Calculated properties

Cd13Cl38LiTi6 (space group R-3, #148) was studied in r2SCAN (remark: the magnetic order is undecided), where its net moment per formula unit equals 12.98 μB.
AlCeIr (space group Pnma, #62) was studied in r2SCAN, where its net moment per formula unit equals 0.38 μB.
Within r2SCAN, pyrochlore O7Pt2Sm2 (remark: 4f moments left out) is found to have a net moment per formula unit of 0.00 μB.
FeCo2Ni5 (space group P2/m) was studied in LDA (remark: another spin order may be lower), where its net moment per formula unit equals 8.78 μB.
B2H9Nd (space group Cm, #8) was studied in r2SCAN (remark: 4f moments left out), where its net moment per formula unit equals 0.00 μB.
Within r2SCAN, Ca6MgNiSn (space group Immm, #71) is found to have a net moment per formula unit of 0.00 μB.
Within WC, FeB (iron monoboride) (space group Cmcm, #63) is found to have a net moment per formula unit of 1.31 μB.
Sr2SnS5 (space group P21212) was studied in HSE06, where its net moment per formula unit equals 0.00 μB.
Al3GaSe4 (space group P3m1, #156) was studied in HSE06, where its net moment per formula unit equals 0.00 μB.
Ba6Bi3O (space group Cmc2_1, #36) was studied in r²SCAN+rVV10 (remark: the magnetic order is undecided), where its net moment per formula unit equals 0.83 μB.
Tl5P3O10 (space group C2) was studied in r²SCAN+rVV10, where its net moment per formula unit equals 0.00 μB.
Within r2SCAN, Br4ClLa2Rb (space group I4/mcm, #140) is found to have a net moment per formula unit of 0.00 μB.
GeIn2Se2 (space group P3m1, #156) was studied in r²SCAN+rVV10, where its net moment per formula unit equals 0.00 μB.
Al3Cu2Tb (space group P6/mmm, #191) was studied in HSE06 (remark: other calculations of this phase find no net moment), where its net moment per formula unit equals 6.21 μB.
Mg3P4Sr2Zn (space group P3m1, #156) was studied in LAK, where its net moment per formula unit equals 0.00 μB.
Ge2LuY (space group Amm2, #38) was studied in r2SCAN, where its net moment per formula unit equals 0.00 μB.
alpha-cobalt(II) iodide (space group P-3m1, #164) was studied in rev-vdW-DF2 (remark: in its own antiferromagnetic order), where its net moment per formula unit equals 0.00 μB.
Ag2S6TaV2 (space group P-1, #2) was studied in r2SCAN, where its net moment per formula unit equals 0.00 μB.
Ag24LaPd11 (space group Cm, #8) was studied in r2SCAN, where its net moment per formula unit equals 0.00 μB.
Pd2CuCd (space group Fm-3m) was studied in r2SCAN, where its net moment per formula unit equals 0.00 μB.
GePtY (space group Amm2, #38) was studied in r2SCAN, where its net moment per formula unit equals 0.00 μB.
Au2O3Se3S (space group P21/m) was studied in HSE06+D3, where its net moment per formula unit equals 0.00 μB.
Within r2SCAN, FeMo3Ta4 (space group Pmmm, #47) is found to have a net moment per formula unit of 0.00 μB.
Fe3Pt8 (space group C2/m, #12) was studied in PBEsol (remark: another spin order may be lower), where its net moment per formula unit equals 11.17 μB.
P2Rh3Sc3Si (space group P-62m, #189) was studied in r2SCAN, where its net moment per formula unit equals 0.00 μB.
As4Li7V (space group C2/c, #15) was studied in r2SCAN, where its net moment per formula unit equals 0.00 μB.
Within r2SCAN, MnPd2Pt2Zn3 (space group Pmmm) (remark: another spin order may be lower) is found to have a net moment per formula unit of 4.66 μB.
Within PBEsol+U, CoB2O4 (cobalt metaborate) (space group C2/c, #15) (remark: not the ground state) is found to have a net moment per formula unit of 3.00 μB.
Within PBE, AlB2-type gadolinium disilicide is found to have a net moment per formula unit of 0.00 μB.
CaCs2O6Os (space group Fm-3m, #225) was studied in PBE, where its net moment per formula unit equals 0.00 μB.
AgAuBr2 (space group Pccm, #49) was studied in vdW-DF-cx, where its net moment per formula unit equals 0.00 μB.
Within r2SCAN, Cu3KO4 (space group Cmmm, #65) is found to have a net moment per formula unit of 0.00 μB.